monoclinic Ge1 Hf1 [P21/m] by PET-OMAD-S (machine-learned potential) → cell volume 71.58 Å³, number of atoms in the cell 4
BeGeN2 [I-42d] by optPBE-vdW → cell volume (16 atoms) 151.6 Å³
tetragonal Ge1 Mg4 Sn1 [P4/mmm] by DFT-PBEsol → cell volume 140.7 Å³, number of formula units Z 1, volume per atom 23.45 Å³
monoclinic Ca3 N8 Nb2 Zr2 [C2] by DFT-r2SCAN → cell volume (Z = 2) 407.7 Å³, volume per atom 13.59 Å³
monoclinic Ge7 Si1 Zr4 [Cm] by DFT-PBEsol → cell volume (24 atoms) 421.5 Å³
hexagonal zinc selenide by PW91 → cell volume (4 atoms) 96.50 Å³
cubic Cr3 N1 Zn2 [P4132] by DFT-PBEsol → cell volume (24 atoms) 258.2 Å³
Ir2GeSi [P21/m] by PET-OMat-S (machine-learned potential) → cell volume 122.5 Å³, number of atoms in the cell 8, volume per atom 15.32 Å³
monoclinic Al1 Mg2 [C2/c] by SevenNet-l3i5 (machine-learned potential) → cell volume (Z = 4) 244.8 Å³
tetragonal Al3 Ir1 Rh2 [P4/mmm] by MS-PBEl → cell volume 79.88 Å³, number of formula units Z 1
Ba3AgZn [C2/m] by DFT-r2SCAN → cell volume (Z = 4) 882.0 Å³
triclinic C18H8F16I2N4 [P-1] by r2SCAN+rVV10 → cell volume (Z = 1) 564.0 Å³, volume per atom 11.75 Å³